DFT results

GGA-PBEsol run on Cs3TaSe3Te in Cmc21 finished: directionally averaged hole effective mass (harmonic mean) = 1.683 m_0
HSE run on KMg2InSe2S2 in Fmm2 finished: directionally averaged hole effective mass (harmonic mean) = 1.147 m_0, maximum zone-centre phonon frequency ω_max of the modelled cell = 320.5 cm-1
PBEsol+D3(BJ) run on Ba2CdH6 in Fm-3m finished: directionally averaged hole effective mass (harmonic mean) = 0.276 m_0, G_VRH = 28.94 GPa, E_Hill = 70.87 GPa, elastic modulus C11 = 78.93 GPa, elastic modulus C12 = 24.81 GPa
r2SCAN+D3(BJ)-ATM run on CsRbZnTe in F-43m finished: directionally averaged hole effective mass (harmonic mean) = 0.807 m_0
TM run on GaAl4P5 in I-4 finished: directionally averaged hole effective mass (harmonic mean) = 0.346 m_0
rSCAN run on Lu2O3 in R-3c finished: directionally averaged hole effective mass (harmonic mean) = 1.440 m_0
r²SCAN run on Mg2ZnCd3S2Se4 in P1 finished: directionally averaged hole effective mass (harmonic mean) = 0.482 m_0, maximum zone-centre phonon frequency ω_max of the modelled cell = 347.5 cm-1, energy relative to the composition-weighted average of MgCd2SSe2 and MgZn2SSe2 in their Cmc21 forms = 3.479 meV atom⁻¹
r2SCAN+SOC run on Ga4AlP3As2 in R3m finished: directionally averaged hole effective mass (harmonic mean) = 0.198 m_0
HSE run on Sr4GeSI2 in P2/m (remark: doubtful) finished: directionally averaged hole effective mass (harmonic mean) = 0.421 m_0
r2SCAN+D3(BJ) run on Sr3Bi2Se6 in R-3m, +2.4% uniaxial strain parallel to [1-100] finished: directionally averaged hole effective mass (harmonic mean) = 0.640 m_0, E_strained − E_unstrained = 3.223 meV atom⁻¹, uniaxial tensile stress (negative in compression) = 1.498 GPa
r²SCAN run on YSc2AlN4 in Pmmm finished: directionally averaged hole effective mass (harmonic mean) = 0.394 m_0
rSCAN run on YLuV2Se8 in I-4 finished: directionally averaged hole effective mass (harmonic mean) = 1.126 m_0
DFT-LDA run on PdPtSn2S8 in P-1 (remark: doubtful: the gap is so narrow that the bands may be inverted) finished: directionally averaged hole effective mass (harmonic mean) = 0.332 m_0
HSE run on scheelite-type SrMoO4 in I41/a, at 8 GPa (remark: doubtful) finished: directionally averaged hole effective mass (harmonic mean) = 2.239 m_0
r²SCAN run on CsAgS3 in C2/c (remark: doubtful) finished: directionally averaged hole effective mass (harmonic mean) = 1.883 m_0
GGA-PBEsol run on Sr2HfS4 in I4/mmm finished: directionally averaged hole effective mass (harmonic mean) = 0.749 m_0, G_VRH = 32.05 GPa, E_Hill = 82.80 GPa, elastic modulus C11 = 141.9 GPa, elastic modulus C12 = 23.26 GPa
GGA-PBEsol run on KGdTe2 in R-3m, [1-100] axis strained by +1.5%, remaining dimensions unchanged (remark: doubtful: the result may have an error that comes from the set-up or the analysis) finished: directionally averaged hole effective mass (harmonic mean) = 0.298 m_0
r²SCAN run on MgHg3S4 in R3m finished: directionally averaged hole effective mass (harmonic mean) = 0.152 m_0
r2SCAN+D3(BJ)-ATM run on NaAlP2Se3S3 in P1 (remark: doubtful) finished: directionally averaged hole effective mass (harmonic mean) = 1.179 m_0
DFT-LDA run on Al4PAsSb2 in Pmm2 finished: directionally averaged hole effective mass (harmonic mean) = 0.231 m_0
PBEsol+U run on NaZn2GaO4 in I-42m finished: directionally averaged hole effective mass (harmonic mean) = 0.694 m_0, G_VRH = 35.49 GPa, E_Hill = 96.54 GPa, elastic modulus C11 = 162.9 GPa, elastic modulus C12 = 99.42 GPa, elastic modulus C13 = 106.1 GPa
r²SCAN run on Lu4N2TeSSe in Cm (remark: doubtful) finished: directionally averaged hole effective mass (harmonic mean) = 0.438 m_0
vdW-DF3-opt2 run on C12H10Cl2ZnN2O4 in P-1 (remark: doubtful) finished: directionally averaged hole effective mass (harmonic mean) = 1.446 m_0
r²SCAN run on InGa4Al3As8 in R3m finished: directionally averaged hole effective mass (harmonic mean) = 0.235 m_0
GGA-PBEsol run on SnGaSiN3 in Cc finished: directionally averaged hole effective mass (harmonic mean) = 1.555 m_0, median ħω of optical transitions = 5.125 eV
r²SCAN run on LaYSiN2O2 in P3m1 finished: directionally averaged hole effective mass (harmonic mean) = 1.749 m_0
SCAN run on BaPbCl4 in P4/mmm finished: directionally averaged hole effective mass (harmonic mean) = 1.490 m_0
HSE06+D3(BJ) run on Ga2Se5 in C2/m finished: directionally averaged hole effective mass (harmonic mean) = 0.349 m_0, G_VRH = 19.77 GPa, E_Hill = 48.03 GPa, polycrystalline Poisson's ratio ν (Hill average) = 0.215
GGA-PBEsol run on Ba2CaB2O6 in R-3m finished: directionally averaged hole effective mass (harmonic mean) = 1.487 m_0, G_VRH = 19.77 GPa, E_Hill = 55.16 GPa, elastic modulus C11 = 175.7 GPa, elastic modulus C12 = 115.2 GPa
r2SCAN+D3(BJ) run on C6H11AuCl2S3 in P212121, +2% uniaxial strain parallel to [001] finished: directionally averaged hole effective mass (harmonic mean) = 4.943 m_0, E_strained − E_unstrained = 0.262 meV atom⁻¹, uniaxial tensile stress (negative in compression) = 0.331 GPa
DFT-LDA run on Al3InO4Cl4 in Fmm2 (remark: doubtful) finished: directionally averaged hole effective mass (harmonic mean) = 2.083 m_0
GGA-PBEsol run on Mg10N4SeS3 in P1 finished: directionally averaged hole effective mass (harmonic mean) = 0.409 m_0, G_VRH = 43.44 GPa, E_Hill = 111.6 GPa, polycrystalline Poisson's ratio ν (Hill average) = 0.285, polycrystalline longitudinal elastic wave velocity vl = 7.054 km s⁻¹